* Rb₃Na₃CdBr₈ (R3̄m): r²SCAN+rVV10 shifted to the HSE06 gap long-wavelength limit of the optical refractive index n_∞ 1.68, clamped-ion dielectric permittivity ε(∞) 2.83, n(589 nm) 1.71, birefringence in the long-wavelength limit 0.005, double refraction for 589 nm light 0.006, Abbe number V_d 33
* CsNaZnTe₂ (C2/c): r²SCAN+rVV10 shifted to the HSE06 gap long-wavelength limit of the optical refractive index n_∞ 2.27, clamped-ion dielectric permittivity ε(∞) 5.14, n(589 nm) 2.45, birefringence in the long-wavelength limit 0.104, double refraction for 589 nm light 0.111, E_onset (direct absorption, α = 1/μm) 2.88 eV